DFT results

compound  space group  case  theory  remark  result  expt.
Ca₃B₂N₄  Cmce  -  r2SCAN  -  average Bader charge of Ca 1.54 e; average Bader charge of B 2.13 e; average Bader charge of N -2.22 e  -
Cu₂Mg(PO₄)₂  P1  -  r2SCAN  -  B_0 91 GPa  -
W₂IrPt  Pmm2  -  r2SCAN  -  CIELAB lightness 77; CIELAB a* -1; CIE 1976 b* coordinate -2; chroma (C*_ab) 2  -
Ba3ZnB5O10(PO4)  Pmn21  -  r2SCAN  -  F_vib(50 K) 100 meV per atom; F_vib(100 K) 98 meV per atom; F_vib(200 K) 90 meV per atom; F_vib(298 K) 75 meV per atom; F_vib(600 K) 1 meV per atom; F_vib(1000 K) -147 meV per atom  -
Sr₃Cu₂Sn₄  C2/m  -  r2SCAN  -  ρ × λ (worst axis) 57.8 ×10⁻¹⁶ Ω m²  -
AgCoO₂  P6₃/mmc  absolute temperature 300 K  r2SCAN+U  -  median mean free path of heat-carrying phonons 93 nm; median phonon group velocity (heat-carrying modes) 4.7 km s⁻¹; median relaxation time of heat-carrying phonons 19 ps  -
Ca₂LaIr  Pnma  -  r2SCAN  -  unscreened plasma energy of the conduction electrons 1.76 eV; smallest eigenvalue of the unscreened plasma frequency tensor 1.54 eV; lowest plasmon energy 11.31 eV; plasmonic figure of merit −ε′/ε″ at 633 nm 0.15; solar absorptivity of the opaque material 46 %; visible light transmittance of a 10 nm film 34 %  -
sphalerite ZnTe  -  zinc antisite on the tellurium site  r2SCAN+rVV10 with HSE06 band edges  -  transition level ε(1−/2−) measured from the VBM 1.83 eV; transition level ε(1−/2−) measured down from the CBM 0.49 eV  -
LaGe  F-43m  -  PBEsol  -  enthalpy of formation 0.04 eV/atom  -
Cs2PbTa6Cl18  R-3  -  r2SCAN  -  shear modulus 12.1 GPa; tensile modulus 30.7 GPa; Poisson ratio (ν) 0.26; calculated density 5.23 g cm⁻³; bulk modulus 21.5 GPa; A_U 0.90  -
ZnCu₂SiS₄  Pmn2₁  -  HSE06  -  lowest optical-branch frequency at the BZ center (negative for an imaginary mode) 64.74 cm-1  -
NaVCl2F4  C2/m  -  r2SCAN  -  vanadium 3d occupation number per atom 2.8; centre of gravity of the occupied V 3d states with respect to the top of the valence band -4.12 eV; chlorine 3p occupation number per atom 5.3; centre of gravity of the occupied Cl 3p states with respect to the top of the valence band -0.76 eV; fluorine 2p occupation number per atom 5.5; centre of gravity of the occupied F 2p states with respect to the top of the valence band -3.35 eV  -
PuNi3-type ThFe₃  R3̄m  -  r2SCAN  -  B_0 108 GPa  -
La₂Pd₂Cu  C2/m  -  r2SCAN  -  Fermi-level density of states 0.60 per eV per atom  -
FeNi₂PdPt  P2₁/m  -  r2SCAN  -  Drude plasma frequency 4.92 eV; √⟨v_F²⟩ 3.80 ×10⁵ m/s; resistivity–mean free path product (ρλ) 11.4 ×10⁻¹⁶ Ω m²; plasma frequency along the direction where it is lowest 4.74 eV; max. plasma freq. 5.00 eV; ρλ product along the best axis 10.1 ×10⁻¹⁶ Ω m²  -
BaBi₂O₄  C2/m  chlorine-on-oxygen substitution, crystallographic site 4i, (x, y, z) = (0.34, 0, 0.58)  r2SCAN+rVV10 with HSE06 band edges  further charges may be stable  transition level ε(1+/0) measured down from the CBM 0.02 eV  -
ZnGaPS  R3m  -  an optimally tuned hybrid with spin-orbit coupling  -  calculated energy band gap 2.97 eV  -
RbDyS2  R-3m  Rb on Dy's site  DD-RSH-CAM  4f levels left out  transition level ε(0/1−) measured from the VBM 0.59 eV; transition level ε(0/1−) measured down from the CBM 3.35 eV; transition level ε(1−/2−) measured from the VBM 1.06 eV; transition level ε(1−/2−) measured down from the CBM 2.89 eV  -
C28H24Cl2CuN16O8  P-1  -  r2SCAN+rVV10  -  hull distance 506 meV per atom; cohesive energy of the solid 4.74 eV/atom; calculated density 1.79 g cm⁻³  -
TiP  Fm3̄m  -  G0W0 from r2SCAN  -  inelastic lifetime τ of 2 eV electrons in the G0W0 approximation 2.2 fs; G0W0 electron inelastic scattering length at 2 eV 0.7 nm; G0W0 electron inelastic scattering length at 5 eV 0.7 nm; quasihole lifetime at 2 eV from one-shot GW 7.7 fs; hot-hole inelastic mean free path λ_h at 2 eV from one-shot GW 5.0 nm  -
Ca₂Pt₄GeAs₃  P4̄m2  -  r2SCAN  -  CIELAB lightness 74; CIELAB a* 7; CIE 1976 b* coordinate 9; chroma (C*_ab) 11  -
Ni2SnGe  P-6m2  -  r2SCAN  -  V_zz(Ge) 5.20 ×10²¹ V/m²; Ge quadrupolar asymmetry parameter η_Q 0.00; Ge quadrupolar coupling constant C_Q (absolute value) 24.6 MHz; highest ν_NQR(Ge) 4.11 MHz  -
Sc3CoAl4  Im-3m  -  MS-B86bl  -  enthalpy of formation -0.24 eV/atom  -
Cu6AsN  Fm-3m  -  PBEsol  doubtful: the cell and its end members may not have kept one structure  ΔH_mix relative to Cu₃N (Pm3̄m) and Cu₃As (Pm3̄m) 12.37 meV per atom  -
SrC₂  Pa3̄  -  PBEsol  -  net spin moment 0.00 μB/atom  -
Zn₄TeSe₃  P4̄3m  -  HSE06  -  electronic contribution to the dielectric constant 6.39; index of refraction 2.53; n_max − n_min 0.000; optical reflectivity at photon energies below E_g 0.188; electronic polarisability 29.2 Å³ per formula unit  -
CePaN₂  R3̄m  -  r2SCAN  -  Fermi-level density of states 0.57 per eV per atom  -
BaHfGe₂O₇  C2  -  r2SCAN  -  maximum Pockels coefficient r_max 2.63 pm/V; max. electro-optic FOM (n³r) 16.7 pm/V; maximum electro-optic figure of merit n³r/ε (ε along the field) 1.50 pm/V  -
K₂P₂S₆  Immm  -  r2SCAN+rVV10  -  calculated density 2.19 g cm⁻³; energy above the convex hull of competing phases -46 meV per atom; cohesive energy of the solid 3.54 eV/atom  -
ScIr₄B  P6/mmm  -  r2SCAN  -  B quadrupolar asymmetry parameter η_Q 0.00  -
sillenite-type Bi₁₂GeO₂₀  -  valence-band holes  HSE06+SOC  -  thermopower S with 1e+18 carriers/cm³ at 600 K 710 μV K⁻¹; thermopower S with 1e+19 carriers/cm³ at 600 K 512 μV K⁻¹; thermopower S with 1e+20 carriers/cm³ at 600 K 316 μV K⁻¹; thermopower S with 1e+21 carriers/cm³ at 600 K 141 μV K⁻¹  -
NaCl-type BaSe  -  -  r2SCAN  -  enthalpy of formation -2.39 eV/atom  formation enthalpy -89 kcal/mol (298.15 K)